First-principles data

Q: What does r²SCAN give for La2AuAl [P21/m]?
A: The lanthanum 5d density of states at the Fermi energy per eV per lanthanum atom is 0.79, the lanthanum 4f density of states at the Fermi energy per eV per lanthanum atom is 0.083, the gold 5d density of states at the Fermi energy per eV per gold atom is 0.062 and the aluminum 3p density of states at the Fermi energy per eV per aluminum atom is 0.50.

Task: estimate the r²SCAN result for Sc<sub>6</sub>Ag<sub>5</sub>Zn [Cmmm].
Answer: scandium 3d density of states at the Fermi energy per eV per scandium atom 0.90, silver 4d density of states at the Fermi energy per eV per silver atom 0.063 and zinc 3d density of states at the Fermi energy per eV per zinc atom 0.013